Simulation summary

| crystal | symmetry | case | theory | remark | result |
|---|---|---|---|---|---|
| Sr3Cu2Ga4 | #12 | - | r2SCAN | - | mean net atomic charge of Sr from Bader analysis 1.37 e; mean net atomic charge of Cu from Bader analysis -0.65 e; mean net atomic charge of Ga from Bader analysis -0.70 e |
| Cs2LiCuCl6 | I4/mmm | - | r2SCAN+rVV10 shifted to the HSE06 gap | - | long-wavelength index of refraction 2.28; electronic part of the relative permittivity (ε_el) 5.20; double refraction at long wavelengths 0.493; birefringence value (Δn) at λ = 589 nm 0.012; direct absorption onset at α = 1 μm⁻¹ 1.53 eV |
| Pt3Cu2Ag | #164 | - | r2SCAN | metallic, and in good metals electrons carry most of the heat | bulk modulus divided by modulus of rigidity 2.85; longitudinal sound velocity 4.35 km s⁻¹; v_t 2.13 km s⁻¹; average sound velocity 2.39 km s⁻¹; θ_Debye 292 K; theoretical minimum κ_L 0.81 W/mK |
| GdCrIrO6 | #163 | - | r2SCAN+U | - | calculated band gap E_g 0.2 eV |
| AuO | #15 | - | r2SCAN + spin-orbit coupling | The undoped crystal's own electrons and holes change the coefficient by 10 μV/K or more up to 10²⁰ per cm³ at 300 K, up to 10²¹ at 600 K and up to 10²¹ at 900 K, and the second set's often at heavier doping and lower temperature too. Those values, of which some even have their sign reversed, hang on the overlap, and on giving electrons and holes the same relaxation time. r2SCAN can close a real gap. HSE06 gives these bands a gap of 0.08 eV | Seebeck coeff. (intrinsic, 3rd most conductive direction, 300 K) -17 μV K⁻¹; Seebeck coeff. (intrinsic, 3rd most conductive direction, 600 K) -31 μV K⁻¹; Seebeck coeff. (intrinsic, 3rd most conductive direction, 900 K) -50 μV K⁻¹ |
| Y3Pt2Ga9 | #71 | - | r2SCAN | - | CIELAB lightness L* 80; redness (a*) 1; CIE 1976 b* coordinate 0.00; chroma C* 1 |
| AgSnSb | F-43m | +2.25% uniaxial strain along [001], other dimensions held | vdW-DF2 | - | lowest zone-center optical phonon frequency (negative if imaginary) -38.79 cm-1 |
| Sc5Ge3 | #193 | - | r2SCAN, with independent particles | - | extinction coefficient κ of the film at a wavelength of 365 nm 2.01; n (film, λ = 365 nm) 2.21 |
| Na5Co3F12 | #189 | - | r2SCAN+U | - | average volume per atom 12 Å³/atom |
| CaCd2As2 | #164 | - | r2SCAN | without LO-TO splitting | highest optical phonon frequency at Γ 188 cm-1 |
| Sc3Co7Al2 | #166 | - | r2SCAN | - | mean Bader basin volume V_Bader of Sc 10.9 Å3; mean Bader basin volume V_Bader of Co 16.7 Å3; mean Bader basin volume V_Bader of Al 7.9 Å3 |
| PtCoO2 | #166 | -1.5% biaxial strain in the (10-10) plane | PET-OMat-S (machine-learned potential) | - | strain energy E_s 7.537 meV atom⁻¹; mean in-plane stress (negative in compression) -7.801 GPa |